Simulation summary

Calculations on CdSb2 (space group I4122, no. 98) with HSE06 (remark: doubtful: it includes the strain energy of another functional's geometry) yield a formation energy of -0.06 eV/atom.
Calculations on S2Sb2Se (space group R3m, no. 160) with HSE06+D3(BJ) yield a mean electron effective mass of 0.30 m_e.
With r²SCAN+rVV10, we obtain for BiHfSn (space group P4/nmm, no. 129) a resistivity times mean free path along worst axis of 39.2 ×10⁻¹⁶ Ω m².
Calculations on Cd3OsSc4 (space group P4/mmm, no. 123) with r²SCAN yield a mean Bader basin volume (Sc) of 12.2 Å³, a mean Bader basin volume (Os) of 27.5 Å³ and a mean Bader basin volume (Cd) of 29.1 Å³.
Calculations on thallium hexafluoroantimonate (space group C2/m, no. 12) with HSE06+BSE yield a binding energy of the lowest direct exciton of 2.431 eV, an energy of the lowest bright exciton of 3.564 eV and a refractive index at 589 nm with excitons of 1.722.
Calculations on the point defect As_{S} in AsGaSZn (space group R3m, no. 160) (defect formation energy minimized over growth conditions) with r²SCAN with HSE06 band edges yield a formation energy with Fermi level in mid gap of -0.33 eV.
With r²SCAN, we obtain for Ag4AuGa (space group Amm2, no. 38) a formation energy of -0.02 eV/atom.
With r²SCAN, we obtain for CoFeIr2Mg2Ta2 (space group P-4m2, no. 115) an interband ε2 (0.5 eV) of 42, an interband ε2 (0.75 eV) of 36, an interband ε2 (1 eV) of 25, an interband ε2 (1.25 eV) of 18, an interband ε2 (1.5 eV) of 17 and an interband ε2 (2 eV) of 18.